First-principles data

r²SCAN gives InAlS3 (R3c) (-3% uniaxial strain along [0001]) a mean transverse strain of 0.690 %.